DFT results

1. Nd4Cu3Bi8 [P-4m2]: r2SCAN+rVV10 volume of the unit cell 401.7 Å³, number of atoms in the cell 15
2. BaPt3 [R-3m]: PET-OMat-S (machine-learned potential) volume of the unit cell (hexagonal axes, 12 atoms) 303.9 Å³, volume per atom 25.33 Å³
3. LuInGa<sub>2</sub>N<sub>4</sub> [P3m1]: DFT-PBEsol volume of the unit cell 109.0 Å³, number of atoms in the cell 8
4. Na<sub>3</sub>Ba<sub>3</sub>AsSb<sub>2</sub> [P-62m]: rVV10 volume of the unit cell 308.2 Å³, number of atoms in the cell 9
5. SrNa<sub>2</sub>SiTe<sub>4</sub> [I-42m]: DFT-PBEsol volume of the unit cell (Z = 2) 526.0 Å³
6. PbB<sub>2</sub>SnO<sub>6</sub> [R-3]: PW91 volume of the unit cell (hexagonal axes) 373.1 Å³, number of atoms in the cell 30
7. Na<sub>2</sub>PbGe<sub>2</sub>O<sub>7</sub> [C2/c]: DFT (r2SCAN) volume of the unit cell (Z = 4) 624.0 Å³
8. TiMoC [P3m1]: TPSS volume of the unit cell (3 atoms) 37.56 Å³
9. YZrPt [Pnma]: DFT (r2SCAN) volume of the unit cell (12 atoms) 274.7 Å³
10. Ti<sub>5</sub>Co<sub>2</sub>Zn<sub>4</sub> [I4/mmm]: DFT (r2SCAN) volume of the unit cell (Z = 2) 320.5 Å³, volume per atom 14.57 Å³
11. 2H-CuScO2 [P63/mmc]: DFT-PBE volume of the unit cell 104.2 Å³, number of formula units Z 2, volume per atom 13.02 Å³
12. Cd<sub>2</sub>Hg<sub>2</sub>SeTe<sub>3</sub> [Cm]: RPBE volume of the unit cell (16 atoms) 585.5 Å³
13. YCuZnIn2 [I4mm]: DFT-PBEsol volume of the unit cell 199.6 Å³, number of atoms in the cell 10, volume per atom 19.96 Å³
14. MgPd<sub>8</sub> [I4/mmm]: PET-OMat-S (machine-learned potential) volume of the unit cell (18 atoms) 277.7 Å³, volume per atom 15.43 Å³
15. Y<sub>4</sub>Co<sub>3</sub>Cu [Pmm2]: DFT (r2SCAN) volume of the unit cell (8 atoms) 168.5 Å³
16. CsOs<sub>2</sub>O<sub>6</sub> [Fd-3m]: DFT-PBE volume of the unit cell 1086 Å³, number of atoms in the cell 72